Calculated properties

Task: estimate the r2SCAN+rVV10 result for Rb4InSbBr12 (space group P4/mmm).
Answer: mean electron mass 0.48 electron masses

Q: What does DFT-HSE06 give for ordered BeS₀.₅Te₀.₅ (space group I-42d)?
A: The volume is 18.0 Å³ per atom.

Task: estimate the DFT-r2SCAN result for Sr₂Sc₂Ge₂O (space group I4/mmm) (remark: metallic, and in good metals electrons carry most of the heat).
Answer: bulk over shear modulus 1.27, longitudinal sound speed 5.32 km/s, transverse sound speed 3.29 km/s, mean sound speed 3.63 km/s, Debye temperature 383 K and minimum lattice thermal conductivity 0.83 W/(m K)

Q: What does DFT-r2SCAN give for Ba₂YInO₅ (space group Cmc2₁) (at 300 K)?
A: The lattice thermal conductivity is 2.5 W/(m K), the isotopically pure lattice thermal conductivity is 2.5 W/(m K), the lattice thermal conductivity in 100 nm grains is 2.0 W/(m K), the lattice thermal diffusivity is 1.1 mm²/s, the isochoric heat capacity is 2.14 MJ/(m³ K) and the heat capacity weighted anharmonic linewidth percent of frequency is 3.4.